First-principles data

With r2SCAN, we obtain for the La 3d XPS peak of delafossite LaCuO2 (R-3m, No. 166) (reference: fcc lanthanum, in space group 225) a shift in binding energy of 0.56 eV, a core-level binding energy shift due to initial-state effects of -2.60 eV and a final-state contribution to the core-level shift of 3.16 eV.